formula  symmetry  system  experiment  functional  result
zinc-blende ZnSe  F-43m  at 1.5 GPa  ZnSe (sphalerite, F-43m) at ambient pressure: band gap 2.58 eV (at Γ)  GW (G₀W₀@PBEsol)  calculated Eg (direct) 2.444 eV
Si: silicon with 1 Pd and 2 H added, and 1 Si removed, in charge state −1, structure 1cf9ac  -  -  -  Ours   (PBEsol)  E − E_initial -0.65 eV